DFT results

Crystal, Space group, Case, Method, Remark, Result
Bi3NbO7, C2221, electrons, r2SCAN+SOC, -, "highest power factor over relaxation time (with a coefficient of at least 100 microvolt per K, 300 K) 7.9 ×10¹⁰ W/(m K² s)"
GaAlSe3, Cc, electrons, r2SCAN+SOC, -, highest power factor over relaxation time (300 K) 7.1 ×10¹⁰ W/(m K² s); highest power factor over relaxation time (600 K) 21 ×10¹⁰ W/(m K² s); highest power factor over relaxation time (900 K) 37 ×10¹⁰ W/(m K² s)
Na₄OBr₂, "I4/mmm, #139", hole transport, r2SCAN+SOC, "The holes are so heavy that they may hop rather than move in bands, which the calculation assumes", highest power factor over relaxation time (300 K) 17 ×10¹⁰ W/(m K² s); highest power factor over relaxation time (600 K) 22 ×10¹⁰ W/(m K² s); highest power factor over relaxation time (900 K) 21 ×10¹⁰ W/(m K² s)
ThRu₄P₁₂, "Im3̄, #204", n-type conduction, HSE06+SOC, -, highest power factor over relaxation time (300 K) 47 ×10¹⁰ W/(m K² s); highest power factor over relaxation time (600 K) 73 ×10¹⁰ W/(m K² s); highest power factor over relaxation time (900 K) 91 ×10¹⁰ W/(m K² s)
BiGaTeO₆, "P312, #149", n-type conduction, HSE06+SOC, -, highest power factor over relaxation time (300 K) 4.8 ×10¹⁰ W/(m K² s); highest power factor over relaxation time (600 K) 15 ×10¹⁰ W/(m K² s); highest power factor over relaxation time (900 K) 28 ×10¹⁰ W/(m K² s)
Ga2Se5, C2/m, electrons, HSE06+SOC, -, highest power factor over relaxation time (300 K) 6.5 ×10¹⁰ W/(m K² s); highest power factor over relaxation time (600 K) 21 ×10¹⁰ W/(m K² s); highest power factor over relaxation time (900 K) 35 ×10¹⁰ W/(m K² s)
Mg(HSeO3)2, P21/c, electrons, r2SCAN+SOC, -, highest power factor over relaxation time (300 K) 6.1 ×10¹⁰ W/(m K² s); highest power factor over relaxation time (600 K) 14 ×10¹⁰ W/(m K² s); highest power factor over relaxation time (900 K) 21 ×10¹⁰ W/(m K² s)
Bi₆WO₁₂, "R3̄, #148", n-type conduction, HSE06+SOC, -, "highest power factor over relaxation time (with a coefficient of at least 100 microvolt per K, 300 K) 4.1 ×10¹⁰ W/(m K² s)"
M'-type lutetium tantalate, -, n-type conduction, HSE06+SOC, -, highest power factor over relaxation time (300 K) 12 ×10¹⁰ W/(m K² s); highest power factor over relaxation time (600 K) 24 ×10¹⁰ W/(m K² s); highest power factor over relaxation time (900 K) 30 ×10¹⁰ W/(m K² s)
Cu₂SnSe₂S, "Cmc2₁, #36", hole transport, r2SCAN+SOC, "The undoped crystal's own electrons and holes change the coefficient by 10 μV/K or more up to 10¹⁹ per cm³ at 300 K, up to 10²⁰ at 600 K and up to 10²⁰ at 900 K, and the second set's often at heavier doping and lower temperature too. Those values, of which some even have their sign reversed, hang on the gap, and on giving electrons and holes the same relaxation time. r2SCAN usually makes a gap too narrow. HSE06 gives these bands a gap of 0.43 eV", "highest power factor over relaxation time (with a coefficient of at least 100 microvolt per K, 300 K) 11 ×10¹⁰ W/(m K² s)"
α-lithium boron nitride, -, hole transport, HSE06+SOC, -, highest power factor over relaxation time (300 K) 23 ×10¹⁰ W/(m K² s); highest power factor over relaxation time (600 K) 42 ×10¹⁰ W/(m K² s); highest power factor over relaxation time (900 K) 60 ×10¹⁰ W/(m K² s)
YScWO6, P-31c, holes, r2SCAN+SOC, -, highest power factor over relaxation time (300 K) 24 ×10¹⁰ W/(m K² s); highest power factor over relaxation time (600 K) 30 ×10¹⁰ W/(m K² s); highest power factor over relaxation time (900 K) 29 ×10¹⁰ W/(m K² s)
Zn5SeS4, I-4m2, electrons, HSE06+SOC, -, highest power factor over relaxation time (300 K) 1.8 ×10¹⁰ W/(m K² s); highest power factor over relaxation time (600 K) 4.8 ×10¹⁰ W/(m K² s); highest power factor over relaxation time (900 K) 8.7 ×10¹⁰ W/(m K² s)
Zn₃WN₄, "I4̄2m, #121", n-type conduction, r2SCAN+SOC, -, highest power factor over relaxation time (300 K) 12 ×10¹⁰ W/(m K² s); highest power factor over relaxation time (600 K) 30 ×10¹⁰ W/(m K² s); highest power factor over relaxation time (900 K) 47 ×10¹⁰ W/(m K² s)
SrCa4O5, C2/m, holes, r2SCAN+SOC, -, highest power factor over relaxation time (300 K) 20 ×10¹⁰ W/(m K² s); highest power factor over relaxation time (600 K) 50 ×10¹⁰ W/(m K² s); highest power factor over relaxation time (900 K) 69 ×10¹⁰ W/(m K² s)
La₂Pt₂O₇, "Fd3̄m, #227", hole transport, r2SCAN+SOC, "The undoped crystal's own electrons and holes change the coefficient by 10 μV/K or more up to 10¹⁹ per cm³ at 900 K, and the second set's often at heavier doping and lower temperature too. Those values, of which some even have their sign reversed, hang on the gap, and on giving electrons and holes the same relaxation time. r2SCAN usually makes a gap too narrow. HSE06 gives these bands a gap of 2.43 eV; The holes are so heavy that they may hop rather than move in bands, which the calculation assumes", highest power factor over relaxation time (300 K) 8.6 ×10¹⁰ W/(m K² s); highest power factor over relaxation time (600 K) 13 ×10¹⁰ W/(m K² s); highest power factor over relaxation time (900 K) 16 ×10¹⁰ W/(m K² s)
ScTiSbO₆, "P3̄1c, #163", n-type conduction, HSE06+SOC, -, highest power factor over relaxation time (300 K) 19 ×10¹⁰ W/(m K² s); highest power factor over relaxation time (600 K) 38 ×10¹⁰ W/(m K² s); highest power factor over relaxation time (900 K) 40 ×10¹⁰ W/(m K² s)
Sr3GaP3, Cmce, electrons, HSE06+SOC, -, "highest power factor over relaxation time (with a coefficient of at least 100 microvolt per K, 300 K) 2.9 ×10¹⁰ W/(m K² s); highest power factor over relaxation time (with a coefficient of at least 100 microvolt per K, 600 K) 8.9 ×10¹⁰ W/(m K² s)"
AuSnAs, "C2, #5", hole transport, HSE06+SOC, -, "highest power factor over relaxation time (with a coefficient of at least 100 microvolt per K, 300 K) 7.4 ×10¹⁰ W/(m K² s); highest power factor over relaxation time (with a coefficient of at least 100 microvolt per K, 600 K) 32 ×10¹⁰ W/(m K² s)"
NaAlP₂S₆, "Fdd2, #43", n-type conduction, HSE06+SOC, -, highest power factor over relaxation time (300 K) 7.0 ×10¹⁰ W/(m K² s); highest power factor over relaxation time (600 K) 17 ×10¹⁰ W/(m K² s); highest power factor over relaxation time (900 K) 24 ×10¹⁰ W/(m K² s)
Ba₅Bi₂OSe, "P4/mmm, #123", n-type conduction, HSE06+SOC, -, "highest power factor over relaxation time (with a coefficient of at least 100 microvolt per K, 300 K) 2.3 ×10¹⁰ W/(m K² s)"
theta-TaN, P-6m2, holes, HSE06+SOC, -, highest power factor over relaxation time (300 K) 2.3 ×10¹⁰ W/(m K² s); highest power factor over relaxation time (600 K) 8.9 ×10¹⁰ W/(m K² s); highest power factor over relaxation time (900 K) 20 ×10¹⁰ W/(m K² s)
InAsF₆, "R3̄, #148", n-type conduction, r2SCAN+SOC, -, highest power factor over relaxation time (300 K) 12 ×10¹⁰ W/(m K² s); highest power factor over relaxation time (600 K) 31 ×10¹⁰ W/(m K² s); highest power factor over relaxation time (900 K) 48 ×10¹⁰ W/(m K² s)
wurtzite indium antimonide, -, hole transport, HSE06+SOC, -, highest power factor over relaxation time (300 K) 3.0 ×10¹⁰ W/(m K² s); highest power factor over relaxation time (600 K) 9.4 ×10¹⁰ W/(m K² s); highest power factor over relaxation time (900 K) 18 ×10¹⁰ W/(m K² s)